Computed values

Task: estimate the DFT (PBEsol) result for Ni2PdTi3 (P4/mmm, tetragonal).
Answer: formation energy -0.4 eV per atom

Task: estimate the r²SCAN+U result for CrAuF3 (P1, triclinic).
Answer: formation energy -2.4 eV per atom

Q: What does r²SCAN+D3(BJ) give for Ga2Au2S3Se (R3m, rhombohedral)?
A: The formation energy is -0.2 eV per atom.

Q: What does r2SCAN meta-GGA give for BiSnZr6 (Amm2, orthorhombic)?
A: The formation energy is -0.3 eV per atom.

Task: estimate the HSE06 hybrid DFT result for La3NOS2 (C2/m).
Answer: formation energy -2.5 eV per atom

Q: What does r2SCAN meta-GGA give for Sc2TiS4 (C2/m)?
A: The formation energy is -2.0 eV per atom.

Q: What does r2SCAN meta-GGA give for Zr3Pt3As4 (I-43d)?
A: The formation energy is -1.0 eV per atom.

Q: What does r²SCAN+U give for FeF4 (R-3c)?
A: The formation energy is -2.1 eV per atom.

Task: estimate the mBEEF result for AgAu6Fe2 (C2/m, monoclinic) (remark: doubtful: it includes the strain energy of another functional's geometry).
Answer: formation energy 0.0 eV per atom

Task: estimate the r2SCAN meta-GGA result for OsScB2 (Pnma, orthorhombic).
Answer: formation energy -0.7 eV per atom

Task: estimate the r2SCAN meta-GGA result for In2ZnSe3 (P3m1, trigonal).
Answer: formation energy -0.7 eV per atom

Q: What does r2SCAN meta-GGA give for Ba2YBiO6 (C2/m)?
A: The formation energy is -2.7 eV per atom.

Q: What does HSE06 hybrid DFT give for InCuBr4 (I-4, tetragonal)?
A: The formation energy is -0.9 eV per atom.

Q: What does r²SCAN+U give for UNa3I2Cl6 (C2/m, monoclinic)?
A: The formation energy is -1.7 eV per atom.

Task: estimate the MACE-MPA-0 (machine-learned potential) result for Nb7C2N5 (Immm) (Immm order with 43% unlike pairs).
Answer: formation energy -0.8 eV per atom

Q: What does r2SCAN meta-GGA give for Pt6TiHf2Sr3 (Cmmm, orthorhombic)?
A: The formation energy is -0.9 eV per atom.

Q: What does r2SCAN meta-GGA give for CrMo6Nb (Amm2, orthorhombic)?
A: The formation energy is 0.0 eV per atom.

Task: estimate the r²SCAN+rVV10 result for Cs3SbO4 (Pnma).
Answer: formation energy -1.8 eV per atom

Q: What does r²SCAN+rVV10 give for HfAg2Te3 (C2/m, monoclinic)?
A: The formation energy is -0.5 eV per atom.

Q: What does r2SCAN meta-GGA give for In2SrGe (P2_1/m, monoclinic)?
A: The formation energy is -0.4 eV per atom.

Task: estimate the r2SCAN meta-GGA result for Ag5NaAs2S8 (Pm, monoclinic).
Answer: formation energy -0.3 eV per atom

Task: estimate the r2SCAN meta-GGA result for MoPu3Na4N8 (Cm, monoclinic).
Answer: formation energy -0.8 eV per atom

Q: What does r2SCAN meta-GGA give for VTaSi2As2 (P4mm, tetragonal)?
A: The formation energy is -0.5 eV per atom.

Q: What does HSE06 hybrid DFT give for BaPtIrGe2 (I-4m2)?
A: The formation energy is -0.7 eV per atom.

Q: What does r2SCAN meta-GGA give for TaY3Se7 (Cmcm, orthorhombic)?
A: The formation energy is -1.6 eV per atom.

Task: estimate the r2SCAN meta-GGA result for TaCrF6 (I4/mmm, tetragonal).
Answer: formation energy -3.0 eV per atom

Q: What does r²SCAN+rVV10 give for SrTe3 (Pnma, orthorhombic)?
A: The formation energy is -0.9 eV per atom.

Q: What does r²SCAN+rVV10 give for TlLi2PSe4 (I-42m, tetragonal)?
A: The formation energy is -0.7 eV per atom.

Task: estimate the r²SCAN+U+rVV10 result for Mo3Zn2O8 (P6_3mc, hexagonal).
Answer: formation energy -1.9 eV per atom

Task: estimate the vdW-DF-cx result for Pb4SnSeTe4 (I4/mmm) (remark: doubtful: it includes the strain energy of another functional's geometry).
Answer: formation energy -0.4 eV per atom

Task: estimate the r²SCAN+D4 result for alpha-iron orthosilicate.
Answer: formation energy -2.1 eV per atom
As measured, Fe2SiO4 (Pnma) has a formation enthalpy of -1479.4 kJ/mol (fayalite, 298 K, calorimetry).

Task: estimate the r2SCAN meta-GGA result for Si3S4 (P2_12_12_1, orthorhombic).
Answer: formation energy -0.6 eV per atom